{"compound": "orthorhombic barium monoferrite", "space_group": "Cmc2₁", "system": "transition: Néel", "method": "r2SCAN+U fit to orders, Monte Carlo", "Néel temperature from energy mapping [K]": 724, "experiment": "Néel temperature = 900 K"}